DFT results

formula, symmetry, case, method, result
La6As2Se3S, C2/m, -, r²SCAN+rVV10, states at the Fermi level per eV per atom of its element (La 5d) 0.60; states at the Fermi level per eV per atom of its element (La 4f) 0.12; states at the Fermi level per eV per atom of its element (As 4s) 0.002; states at the Fermi level per eV per atom of its element (As 4p) 0.063; states at the Fermi level per eV per atom of its element (Se 4p) 0.058; states at the Fermi level per eV per atom of its element (S 3p) 0.044
ordered Ga0.125Al0.875N, Cm, temp. 600 K, DFT-r2SCAN, median free path (heat carriers) 200 nm; median speed (heat carriers) 5.6 km/s; median lifetime (heat carriers) 34 ps